DFT results

1. La₃Al₃Si (space group Imm2, orthorhombic): DFT-r2SCAN cell volume per atom 27.1 Å3/atom
2. LaSc2Te4 (space group Cmcm): r2SCAN+rVV10 cell volume per atom 29.9 Å3/atom
3. HfNiAl₅ (space group P4/mmm, tetragonal): DFT-r2SCAN cell volume per atom 15.9 Å3/atom
4. Ga₃AlN₂P₂ (space group P3m1, trigonal), +1.5% [112̄0] uniaxial strain: DFT-r2SCAN cell volume per atom 15.7 Å3/atom